Formula & Symmetry & Theory & Conventional cell volume (4 atoms) [Å³] \\
\hline
TaMo & Cmmm & EAM (force field) & 66.55 \\